Simulation summary

- Mg2Mn3O7 (P-1): DFT (r2SCAN) bulk modulus B0 141 GPa
- Pb₂MgMn₂Se₃Br₄ (C2/m): r2SCAN+U+rVV10 bulk modulus B0 39 GPa
- β-magnesium pyrophosphate (C2/m): DFT (r2SCAN) bulk modulus B0 130 GPa
- Hf₄MnZn₃ (P4/mmm): DFT (r2SCAN) bulk modulus B0 135 GPa